DFT results

* Hg0.125Zn0.5Mg0.375S0.6875Se0.3125/ZnS0.125Se0.875 on GaAs(001): HSE06 + spin-orbit coupling CBO (ZnS0.125Se0.875 − Hg0.125Zn0.5Mg0.375S0.6875Se0.3125) 0.249 eV, VBO (Hg0.125Zn0.5Mg0.375S0.6875Se0.3125 − ZnS0.125Se0.875) -0.527 eV, calculated E_g(Hg0.125Zn0.5Mg0.375S0.6875Se0.3125) 2.640 eV, calculated E_g(ZnS0.125Se0.875) 2.362 eV
* In0.125Al0.375Ga0.5As0.125P0.875/AlP on GaP(001): HSE06 + spin-orbit coupling CBO (AlP − In0.125Al0.375Ga0.5As0.125P0.875) -0.332 eV, VBO (In0.125Al0.375Ga0.5As0.125P0.875 − AlP) 0.551 eV, calculated E_g(In0.125Al0.375Ga0.5As0.125P0.875) 1.985 eV, calculated E_g(AlP) 2.204 eV
* interface of In0.5625Al0.4375As0.3125P0.6875 with In0.5625Al0.0625Ga0.375As, pseudomorphic on InP(001): HSE06 + spin-orbit coupling CBO (In0.5625Al0.0625Ga0.375As − In0.5625Al0.4375As0.3125P0.6875) -0.691 eV, VBO (In0.5625Al0.4375As0.3125P0.6875 − In0.5625Al0.0625Ga0.375As) -0.418 eV, calculated E_g(In0.5625Al0.4375As0.3125P0.6875) 1.80 eV, calculated E_g(In0.5625Al0.0625Ga0.375As) 0.691 eV
* interface of In0.875Ga0.125As0.75Sb0.25 with AlGaSb (62.5% Al), pseudomorphic on GaSb(001): HSE06 + spin-orbit coupling CBO (Al0.625Ga0.375Sb − In0.875Ga0.125As0.75Sb0.25) 1.300 eV, VBO (In0.875Ga0.125As0.75Sb0.25 − Al0.625Ga0.375Sb) -0.098 eV, calculated E_g(In0.875Ga0.125As0.75Sb0.25) 0.100 eV, calculated E_g(Al0.625Ga0.375Sb) 1.302 eV
* interface of PbHfO3 with PbSnO3, pseudomorphic on BaSnO3(001): a dielectric-dependent hybrid + spin-orbit coupling (remark: this method failed a lab check: barrier for electrons) CBO (PbSnO3 − PbHfO3) -0.628 eV
* interface of InAsP (43.75% P) with InAsP (93.75% P), pseudomorphic on InAs0.0625P0.9375(001): HSE06 + spin-orbit coupling CBO (InAs0.0625P0.9375 − InAs0.5625P0.4375) 0.231 eV, VBO (InAs0.5625P0.4375 − InAs0.0625P0.9375) 0.309 eV, calculated E_g(InAs0.5625P0.4375) 0.765 eV, calculated E_g(InAs0.0625P0.9375) 1.305 eV
* interface of InGaSb (75% In) with InAsSb (93.75% Sb), pseudomorphic on In0.75Al0.25Sb(110): HSE06 + spin-orbit coupling (remark: a layer has next to no gap) CBO (InAs0.0625Sb0.9375 − In0.75Ga0.25Sb) 0.013 eV, VBO (In0.75Ga0.25Sb − InAs0.0625Sb0.9375) -0.030 eV, calculated E_g(In0.75Ga0.25Sb) 0.048 eV, calculated E_g(InAs0.0625Sb0.9375) 0.032 eV
* interface of Al0.3125Ga0.6875As0.375Sb0.625 with Al0.1875Ga0.8125As0.125Sb0.875, pseudomorphic on AlAs0.625Sb0.375(001): HSE06 + spin-orbit coupling CBO (Al0.1875Ga0.8125As0.125Sb0.875 − Al0.3125Ga0.6875As0.375Sb0.625) -0.042 eV, VBO (Al0.3125Ga0.6875As0.375Sb0.625 − Al0.1875Ga0.8125As0.125Sb0.875) -0.275 eV, calculated E_g(Al0.3125Ga0.6875As0.375Sb0.625) 1.128 eV, calculated E_g(Al0.1875Ga0.8125As0.125Sb0.875) 0.811 eV
* Si/Si0.625Ge0.375 on Si0.25Ge0.75(001): HSE06 + spin-orbit coupling CBO (Si0.625Ge0.375 − Si) 0.315 eV, VBO (Si − Si0.625Ge0.375) -0.178 eV, calculated E_g(Si) 0.627 eV, calculated E_g(Si0.625Ge0.375) 0.765 eV
* interface of AlGaP (31.25% Al) with In0.375Al0.0625Ga0.5625As0.125P0.875, pseudomorphic on GaP(001): HSE06 + spin-orbit coupling CBO (In0.375Al0.0625Ga0.5625As0.125P0.875 − Al0.3125Ga0.6875P) 0.0196 eV, VBO (Al0.3125Ga0.6875P − In0.375Al0.0625Ga0.5625As0.125P0.875) -0.429 eV, calculated E_g(Al0.3125Ga0.6875P) 2.22 eV, calculated E_g(In0.375Al0.0625Ga0.5625As0.125P0.875) 1.81 eV
* interface of La0.5Bi0.5GaO3 with YScO3, pseudomorphic on La0.5Bi0.5GaO3(001): a dielectric-dependent hybrid + spin-orbit coupling (remark: this method failed a lab check: barrier for electrons) CBO (YScO3 − La0.5Bi0.5GaO3) 2.115 eV
* interface of InGaAs (87.5% In) with AlAsSb (31.25% Sb), pseudomorphic on In0.375Al0.625As(001): HSE06 + spin-orbit coupling CBO (AlAs0.6875Sb0.3125 − In0.875Ga0.125As) 0.944 eV, VBO (In0.875Ga0.125As − AlAs0.6875Sb0.3125) 0.278 eV, calculated E_g(In0.875Ga0.125As) 0.376 eV, calculated E_g(AlAs0.6875Sb0.3125) 1.60 eV